When chalcopyrite zinc tin phosphide in #122 (structure from r2SCAN relaxation) is calculated with DFT (PBEsol) (remark: on the structure from r²SCAN, of the electrons alone, at long wavelengths), the real part of the refractive index is 3.54 and the optical anisotropy Δn is 0.00361.
We ran r2SCAN meta-GGA on the cesium copper ruthenium oxide CsCuRu2O8 in #148 and found that its μ_0M is 0.11 T and its spin polarization of the density of states at the Fermi level is 100 %.